- ScIn₃S₆ (R3): DFT (r2SCAN) magnetic moment 0.00 Bohr magnetons per atom
- LiTl₂YbCl₆ (P2₁/c): r2SCAN+rVV10 magnetic moment 0.10 Bohr magnetons per atom
- ordered Na₀.₅Li₁.₅S (P-3m1): DFT (r2SCAN) magnetic moment 0.00 Bohr magnetons per atom
- Sc₄Te₄Se (C2/m): r2SCAN+rVV10 magnetic moment 0.00 Bohr magnetons per atom
- Hf₂Nb₃Cu₂ (P4/nmm): DFT (r2SCAN) magnetic moment 0.00 Bohr magnetons per atom
- CoPd₄ (I4/mmm): DFT (r2SCAN) magnetic moment 0.63 Bohr magnetons per atom
- ScZr5Cu6 (Immm): DFT (r2SCAN) magnetic moment 0.31 Bohr magnetons per atom
- Na₆MgCd₃Sb₂O₁₂ (P2): DFT (r2SCAN) magnetic moment 0.00 Bohr magnetons per atom
- PuGeF₇ (P2₁): r2SCAN+U magnetic moment 0.56 Bohr magnetons per atom
- Zr₂Se₃ (R-3): r2SCAN+rVV10 magnetic moment 0.00 Bohr magnetons per atom
- La₅Y₂In₄ (P2/m): DFT (r2SCAN) magnetic moment 0.00 Bohr magnetons per atom
- Cs3Tl2NpSe6 (C2/m): r2SCAN+rVV10 magnetic moment 0.28 Bohr magnetons per atom
- HgCr₄Se₈ (F-43m): DFT (r2SCAN) magnetic moment 0.78 Bohr magnetons per atom
- Sc3Au4Zn2 (Amm2): DFT (r2SCAN) magnetic moment 0.00 Bohr magnetons per atom
- NaFeF6 (R-3): DFT-PBEsol magnetic moment 0.38 Bohr magnetons per atom
- Ba4NS (C2/m): r2SCAN+rVV10 magnetic moment 0.09 Bohr magnetons per atom